At the DFT-r2SCAN level, orthorhombic Ni6Cu5As in Immm, no. 71 shows an absorption of a small sphere in water (400 to 700 nm) of 20 μm²/μm³ and an absorption of a small sphere in water (700 to 1350 nm) of 4.4 μm²/μm³.
According to r²SCAN+U, tetragonal Ba2SrFe2O6 in I4/mmm, no. 139 (T/K = 300) has a median free path (heat carriers) of 40 nm, a median speed (heat carriers) of 2.8 km/s and a median lifetime (heat carriers) of 12 ps.
At the DFT-r2SCAN level, monoclinic K4Ac3CdO8 in C2/m, no. 12 shows a calculated whole band gap of the insulating spin of 2.94 eV.
At the r²SCAN+rVV10 level, melt-quenched amorphous aluminum zinc phosphorus oxide (Al0.6Zn0.27P0.13O1.495) (remark: a learned potential made the glass; this method failed its lab check; its conductivities tend to be low) shows a Allen-Feldman thermal conductivity (100 K) of 0.439 W/(m K), a Allen-Feldman thermal conductivity (150 K) of 0.631 W/(m K), a Allen-Feldman thermal conductivity (200 K) of 0.772 W/(m K), a Allen-Feldman thermal conductivity (250 K) of 0.874 W/(m K), a Allen-Feldman thermal conductivity (400 K) of 1.04 W/(m K) and a Allen-Feldman thermal conductivity (500 K) of 1.10 W/(m K).
According to DFT-HSE06, triclinic C36H44 in P-1, no. 2 has a calculated least direct gap of 3.09 eV and a calculated band gap with spin-orbit coupling of 3.02 eV.
At the mTASK level, MgGa2SSe3 in P1 shows a calculated smallest direct gap of 3.904 eV.
According to DFT-HSE06, hexagonal NbIrCo in P63/mmc, no. 194 has a volume of 14 Å³ per atom.
At the r²SCAN+rVV10 level, melt-quenched amorphous tantalum niobium zirconium yttrium oxide (Ta0.38Nb0.3Zr0.22Y0.1O2.29) (remark: a learned potential made the glass; this method failed its lab check; its conductivities tend to be low) shows a Allen-Feldman thermal conductivity at 300 K of 0.754 W/(m K) and a thermal diffusivity at 300 K of 0.336 mm²/s.
According to HLE17, monoclinic Al2Ga3N3As2 in C2, no. 5 (remark: doubtful) has a hole mass (harmonic mean over directions) of 1.888 m_e.
At the PET-OMat-S (machine-learned potential) level, Cu2NiPbO4 in P2/m (remark: not the ground state; without LO-TO splitting) shows a top optical phonon of 644 cm⁻¹.
At the DFT-PBEsol level, Sr2CoRh in R3m shows a bulk modulus of 31 GPa.
At the CHGNet 0.3.0 (machine-learned potential) level, tetragonal TiGeSe in P4/nmm, no. 129 (+0.5% [100] uniaxial strain) shows an energy relative to the unstrained cell of 0.100 meV/atom and a uniaxial stress, positive in tension of 0.409 GPa.